First-principles data

r²SCAN predicts that cadmium-site copper in tetragonal Cd2OSe [No. 122] (1 out of 16) has a unit cell dimension a of 5.608 Å, a unit cell dimension c of 10.74 Å, an avg. dopant–NN distance (2 neighbors) of 2.033 Å and a relative change in volume per atom of -2.055 %.
r²SCAN predicts that Ba2HgO2Br2 [C2/m] (-1.2% uniaxial strain along [001]) has a unit cell dimension a of 12.18 Å, a cell parameter along the b axis of 4.308 Å, a unit cell dimension c of 8.290 Å, a mass per unit volume of 5.981 g cm⁻³, an avg. NN distance rNN of 2.568 Å and a shortest Ba–neighbor distance in the first coordination shell of 2.590 Å.